First-principles data

formula  symmetry  functional  result
rhodium monoarsenide (RhAs)  #216  r²SCAN+rVV10  unit cell volume (Z = 4) 160.5 Å³; volume per atom 20.06 Å³
CoNi11Zn4C2  #69  DFT-PBEsol  unit cell volume (72 atoms) 759.0 Å³; volume per atom 10.54 Å³
Pb2ZrSnO6  #42  DFT-PBE  unit cell volume 581.9 Å³; number of atoms in the cell 40
CrB-type scandium monosilicide  -  DFT (LDA)  unit cell volume 137.4 Å³; number of atoms in the cell 8
Nd10S19  P42/n  DFT-r2SCAN  unit cell volume 1304 Å³; number of atoms in the cell 58; volume per atom 22.49 Å³
KNaPdS2  #36  PET-OMAD-S (machine-learned potential)  unit cell volume (Z = 4) 438.7 Å³; volume per atom 21.94 Å³
CsK2HSe2O8  #8  MACE-MPA-0 (machine-learned potential)  unit cell volume (28 atoms) 516.6 Å³
Ag2In2IClBr2  #99  DFT (LDA)  unit cell volume 247.4 Å³; number of formula units Z 1
Ba3ZnSb2O9  P63/mmc  HSEsol  unit cell volume (Z = 2) 418.2 Å³; volume per atom 13.94 Å³
Mg3SbAs  #156  r²SCAN+rVV10  unit cell volume (Z = 1) 117.3 Å³
Mg2Zn2CdO5  #8  DFT-PBEsol  unit cell volume 251.3 Å³; number of formula units Z 2; volume per atom 12.57 Å³
CaFeSiN3  Cc  DFT-r2SCAN  unit cell volume 291.1 Å³; number of formula units Z 4
calcium thioaluminate (CaAl2S4)  #66  DFT-r2SCAN  unit cell volume (Z = 4) 616.6 Å³
Ru2CO  #160  DFT-r2SCAN  unit cell volume (hexagonal axes, 12 atoms) 127.4 Å³; volume per atom 10.61 Å³
Hf3In2  R-3m  SevenNet-0 (machine-learned potential)  unit cell volume (hexagonal axes) 330.7 Å³; number of atoms in the cell 15
AgInBi  #44  PET-MAD-S 1.6 (machine-learned potential)  unit cell volume (6 atoms) 148.9 Å³
ordered Sn2ZnS1.5Se1.5  #156  PET-OMAD-S (machine-learned potential)  unit cell volume 345.3 Å³; number of atoms in the cell 12
Ca4Mn5Ge6  #36  DFT-PBE  unit cell volume (60 atoms) 1251 Å³
YbFe2O4  R-3m  B3LYP  unit cell volume (hexagonal axes) 262.7 Å³; number of atoms in the cell 21
Sr3Ca5Ni2S12  R32  DFT-r2SCAN  unit cell volume (hexagonal axes) 1454 Å³; number of formula units Z 3
Tb3Zn2Ga  P-3m1  DFT-r2SCAN  unit cell volume (Z = 1) 136.3 Å³
CaOsS3  #140  DFT-PBE  unit cell volume (20 atoms) 383.5 Å³; volume per atom 19.18 Å³
KMg4As3  #123  PET-MAD-S 1.6+D3(BJ) (machine-learned potential)  unit cell volume 197.2 Å³; number of formula units Z 1; volume per atom 24.65 Å³
ZnAu2Br4  I-42m  r²SCAN+rVV10  unit cell volume (Z = 2) 393.8 Å³